Na<sub>2</sub>CoTeO<sub>6</sub> [Cc, no. 9] by HSE06 => maximum absolute local magnetic moment on Co (atomic-sphere integration) 0.96 μB
K<sub>2</sub>HgPo<sub>2</sub> [Ibam, no. 72] by r²SCAN+rVV10 => ΔE<sub>f</sub> -0.7 eV/atom
Ca<sub>4</sub>S<sub>3</sub> [R-3m, no. 166] by r²SCAN+rVV10 => ΔE<sub>f</sub> -2.1 eV/atom
TiTaO<sub>4</sub> [I4<sub>1</sub>md, no. 109] by r²SCAN+U, at 300 K with vibrations => atomic volume at 300 K with phonon contributions (r2SCAN+U) 11.50 Å³ per atom
Ti(10-11)/1L-PdSe<sub>2</sub> contact by r²SCAN+rVV10 (remark: the sheet didn't stay whole) => unrelaxed work of adhesion 6.811 J/m^2, equilibrium interlayer distance d<sub>eq</sub> 1.333 Å, contact work function 4.332 eV, E<sub>vac</sub>(with sheet) − E<sub>vac</sub>(without sheet) 1.026 eV
47.2Ga<sub>2</sub>O<sub>3</sub>-25.2SnO<sub>2</sub>-10.2In<sub>2</sub>O<sub>3</sub>-17.3ZnO glass (mol%) by r²SCAN with HSE06's shift (remark: a learned potential made the glass) => refractive index at 633 nm 1.970
Ti5CuSn3 [P63/mcm] by r2SCAN => Curie temperature (Tc) 93 K, mean-field transition temperature T<sub>MF</sub> 196 K, Curie–Weiss temperature 196 K, bandwidth of spin-wave excitations 201 meV
Tl4Nd3BiS8 [R-3m] by HSE06 (remark: 4f levels left out) => theoretical band gap 1.7 eV
Ni7O8 [P-3m1] by r²SCAN+U => largest atomic magnetic moment 1.87 μB, magnetization 0.00 T, absolute spin polarisation at the Fermi level 100 %, energy of the lowest non-ferromagnetic order relative to the ferromagnetic state -63 meV per magnetic atom
InGaAl3P5 [Imm2] by HSE06 => theoretical E<sub>g</sub>^dir 2.282 eV
half-Heusler HfCoSb, Hf vacancy defect by r²SCAN with HSE06 band edges => number of unpaired spins in charge state +1 1, number of unpaired spins in charge state 0 2, number of unpaired spins in charge state -1 3, number of unpaired spins in charge state -2 2, number of unpaired spins in charge state -3 1, number of unpaired spins in charge state -4 0.00
Nb3Si [I-4], at 600 K by r2SCAN (remark: metallic, and in good metals electrons carry most of the heat; the lattice part leaves out scattering by electrons, so may be too high) => lattice heat conductivity 3.4 W/m·K, κ<sub>L</sub> (isotopically pure) 3.4 W/m·K, κ<sub>ph</sub> with boundary scattering for 100 nm grains 2.4 W/m·K, phononic thermal diffusivity 1.4 mm²/s, C<sub>V</sub>/V 2.37 MJ/(m³ K), heat-capacity-weighted relative anharmonic linewidth (% of phonon frequency) 1.5
CaV3O(PO4)3 [P21] by r²SCAN+U => m*<sub>DOS</sub> (electrons) 10 mₑ, conduction band effective density of states N<sub>c</sub> at 300 K 8e+20 per cm³, energy distance to the next-lowest conduction band with the same spin orientation 0.00 eV, separation between E<sub>c</sub>↑ and E<sub>c</sub>↓ 1.27 eV, effective hole mass 6.3 mₑ, hole DOS mass m<sub>dh</sub> 5.9 mₑ
Zn<sub>3</sub>Al<sub>2</sub>SeS<sub>5</sub> [R3, no. 146] by r2SCAN (remark: signs depend on the cell's orientation) => Pockels tensor component r<sub>51</sub> (electronic part) 0.58 pm/V, Pockels tensor component r<sub>13</sub> (electronic part) 0.59 pm/V, Pockels tensor component r<sub>11</sub> (electronic part) 0.32 pm/V, Pockels tensor component r<sub>33</sub> (electronic part) -0.45 pm/V, Pockels tensor component r<sub>41</sub> (electronic part) 0.00 pm/V, Pockels tensor component r<sub>22</sub> (electronic part) 0.01 pm/V
Ca<sub>2</sub>FeCo<sub>3</sub>Si<sub>2</sub>P<sub>2</sub> [C2, no. 5], -2.4% biaxial strain in the (001) plane by r2SCAN => longest Fe bond length in the first coordination shell 2.222 Å, strain along the (001) plane normal 1.056 %
Ag2FeGeS4 [I-42m] by r2SCAN => magnetic moment per atom 0.0 μB per atom
YNi4Ga [Cmmm] by rSCAN => DOS within ~0.2 eV of E<sub>F</sub> 0.545 states/eV per atom
Ga<sub>4</sub>Bi<sub>2</sub>AsSb [P3m1, no. 156] by HSE06 => lowest q = 0 optical phonon frequency ν<sub>opt</sub> (minus sign if imaginary) 28.38 cm^-1
22.7Y<sub>2</sub>O<sub>3</sub>-40.5HfO<sub>2</sub>-36.8ZrO<sub>2</sub> glass (mol%) by r²SCAN+rVV10 (remark: a learned potential made the glass) => Cahill-Pohl minimum thermal conductivity at 300 K 0.96 W/m·K, high-temperature minimum thermal conductivity (Cahill model) 1.1 W/m·K, speed of sound (longitudinal) 5.38 km s⁻¹, transverse speed of sound 2.75 km s⁻¹
CaInSn<sub>4</sub> [Cmmm, no. 65] by r2SCAN => DOS(E<sub>F</sub>) 0.49 per eV per atom
Ca<sub>2</sub>V(PO<sub>4</sub>)(P<sub>2</sub>O<sub>7</sub>) [P2<sub>1</sub>/c, no. 14] by r²SCAN+U and HSE06 => highest infrared-active longitudinal optical mode frequency 1245 cm^-1
AgBiIn<sub>4</sub>S<sub>8</sub> [R3m, no. 160], holes by HSE06 + SOC => maximum S²σ/τ at 300 K 20 ×10¹⁰ W/(m K² s), maximum S²σ/τ at 600 K 28 ×10¹⁰ W/(m K² s), maximum S²σ/τ at 900 K 30 ×10¹⁰ W/(m K² s)
tetragonal Sn(110) deposited on TiSi<sub>2</sub>(001) [Fddd] by r²SCAN+rVV10 => work of separation W<sub>sep</sub> 1.65 J/m^2, minimum atom–atom distance between film and substrate 2.66 Å, V<sub>CPD</sub> 0.87 eV
Na2PdF4 [P21/c] by r2SCAN => F<sub>vib</sub>(50 K) 46 meV/atom, F<sub>vib</sub>(100 K) 43 meV/atom, F<sub>vib</sub>(200 K) 29 meV/atom, F<sub>vib</sub>(298 K) 6 meV/atom, F<sub>vib</sub>(600 K) -105 meV/atom, F<sub>vib</sub>(1000 K) -310 meV/atom